Calculated properties

- Ba5IrBi2 in Pnma: r²SCAN+rVV10 cell volume V (Z = 4) 1256 Å³
- HfPdGa₅ in P4/mmm: r2SCAN cell volume V (Z = 1) 119.9 Å³, volume per atom 17.13 Å³
- IrPt₅Cu₄ in P4/mmm: r2SCAN cell volume V (10 atoms) 137.3 Å³
- Fe₂CoNiB₄ in Pm: PBEsol cell volume V (8 atoms) 61.25 Å³
- Pb₃ZrHf₂O₉ in Cmmm: r2SCAN cell volume V (Z = 2) 424.3 Å³
- Rb₂Li₄UO₆ in P3̄m1: MACE-MPA-0 (machine-learned potential) cell volume V (Z = 1) 190.7 Å³
- CoPt₂Cu in P4/mmm: BEEF-vdW cell volume V (4 atoms) 55.73 Å³, volume per atom 13.93 Å³
- Al₂GeSe in I4̄2d: r2SCAN cell volume V (16 atoms) 379.2 Å³